DFT results

[r2SCAN meta-GGA] TlAsF4 [C2]: E(VB) − E(VB−1) = 0.86 eV
[r2SCAN+rVV10] KTlS3 [Cmc21]: E(VB) − E(VB−1) = 0.24 eV
[r2SCAN meta-GGA] Sc3RhS6 [R-3]: E(VB) − E(VB−1) = 0.26 eV
[r2SCAN+rVV10] C6H6BFO2 [P21/c]: E(VB) − E(VB−1) = 0.00 eV
[r2SCAN meta-GGA] Ca2AsH [P4/nmm]: E(VB) − E(VB−1) = 0.23 eV
[r2SCAN meta-GGA] BiRuS [P21/c]: E(VB) − E(VB−1) = 0.11 eV
[r2SCAN+rVV10] TlScSnCl6 [P312]: E(VB) − E(VB−1) = 0.72 eV
[r2SCAN+rVV10] Cs2Mg2SnTe4 [C2/m]: E(VB) − E(VB−1) = 1.00 eV
[r2SCAN+rVV10] Na2SrThCl8 [P2/m]: E(VB) − E(VB−1) = 0.05 eV
[r2SCAN meta-GGA] cubic dimagnesium germanide: E(VB) − E(VB−1) = 0.00 eV
[r2SCAN+rVV10] Ba3O2At2 [C2/m]: E(VB) − E(VB−1) = 0.43 eV
[r2SCAN+rVV10] RbGaI2 [R-3m]: E(VB) − E(VB−1) = 0.87 eV